Simulation summary

| formula | symmetry | case | theory | remark | result |
|---|---|---|---|---|---|
| Ge$_2$OF$_4$ | Cc | neutral fluorine vacancy (site 4 of 4), cell size N$_{atoms}$ = 28 | DFT-HSE06 | - | calculated widest gap near the Fermi level 1.619 eV; calculated gap between filled and empty levels 0.687 eV |
| CrRh7 | Fm-3m | - | DFT-r2SCAN | - | reflectance (450 nm) 73 %; reflectance (550 nm) 79 %; reflectance (633 nm) 81 %; reflectance (650 nm) 81 % |
| FeOBr | P2/c | - | DFT-HSE06 | - | calculated widest gap near the Fermi level 2.706 eV; calculated gap between filled and empty levels 2.706 eV; largest spin moment on one atom 4.012 μB |
| P42/mnm Ti2N(110) on Pbam PbZrO3(011) | - | - | r²SCAN+rVV10 with HSE06 band edges | this method failed a lab check: a barrier's change between two metals on one substrate | electron barrier 1.12 eV; hole barrier 2.41 eV |